According to r²SCAN, AuPdScY (No. 216) has a formation energy from the elements of -0.9 eV/atom.
At the r²SCAN level, O2Ta11 (No. 1) shows a formation energy from the elements of -0.6 eV/atom.
According to r²SCAN, a neutral Al vacancy (next to 6 Al, 2 Au and 6 Pd) in Pd5AuAl6 (P2/m) (24-atom cell, from the pure elements) has an E_form of 1.3 eV.
According to r²SCAN+U, FrO8P2V (No. 12) has an EFG V_zz (P) of -4.87 ×10²¹ V/m² and an EFG asymmetry parameter η at the P site of 0.29.
At the r²SCAN level, T-CuLa2O4 (No. 139) shows a stiffness coefficient c11 of 293 GPa, a stiffness coefficient c12 of 80.0 GPa, a stiffness coefficient c13 of 107 GPa, a stiffness coefficient c33 of 278 GPa, a stiffness coefficient c44 of 51.3 GPa and a stiffness coefficient c66 of 61.8 GPa.
According to r²SCAN, a-Zr64Cu36 (remark: a learned potential made the glass) has a specific mass of 7.09 g/cc.
According to r²SCAN shifted to the HSE06 gap+SOC, LiSb3O4I2 (Amm2) has a calculated optical absorption onset relative to E_g of 0.51 eV, a direct absorption edge (α = 10 μm⁻¹) of 2.90 eV, an absorption coefficient at 589 nm from direct transitions of 0.00 per μm and a photovoltaic efficiency limit of a 0.5 μm film from direct optical transitions of 10.7 %.
According to r²SCAN+D3(BJ)-ATM, the point defect P(Se) in AsCu3Se4 (No. 215) (1 of 16 replaced) has a DOS near E_F (about ±0.4 eV) of 0.449 states/eV per atom.
According to r²SCAN, Al7Ir4La3 (No. 12) has a 3p-projected electron count per Al site in the occupied bands of 2.0 and a band center ε_3p − E_F of occupied Al states of -3.38 eV.
According to r²SCAN with HSE06 band edges, V on Ta's site in Sr4Ta2O9 (P63/m) (remark: further charges may be stable) has a (+/0) defect level above the top of the valence band of 1.21 eV, a donor ionization energy (+/0) of 4.68 eV, an acceptor ionization energy (0/-) of 3.99 eV, a (0/-) defect level below the bottom of the conduction band of 1.90 eV, a (-/2-) defect level above the top of the valence band of 5.01 eV and a (-/2-) defect level below the bottom of the conduction band of 0.88 eV.
According to r²SCAN, NaNdO8S2 (No. 2) has an EFG V_zz (Na) of 0.79 ×10²¹ V/m², an EFG asymmetry parameter η at the Na site of 0.52, a Na quadrupolar coupling magnitude of 1.98 MHz and a frequency of the uppermost Na NQR line of 1.03 MHz.
According to HSE06+SOC, the Mg0.875Hg0.125Se/InAs interface, (110) orientation, at the in-plane lattice constant of CdS0.25Se0.75 (remark: this method failed a lab check: barrier for electrons) has a conduction-band edge of InAs above that of Mg0.875Hg0.125Se of -0.789 eV.